| Compound | Symmetry | Method | Unit cell volume [Å³] | Number of atoms in the cell |
|---|---|---|---|---|
| PbCdTe₂ | Pmn2₁ | PBE | 278.7 | 8 |